Computed values

Calculations on CoTe$_{7}$S$_{7}$O$_{29}$(SO$_{3}$) in P1 with DFT-r2SCAN yield a volume of the conventional unit cell of 720.0 Å³ and a number of atoms in the cell of 48.

With PET-OMAD-S (machine-learned potential), we obtain for Zr2TaGe2 in P4/mbm a cell volume (10 atoms) of 178.8 Å³ and a volume per atom of 17.88 Å³.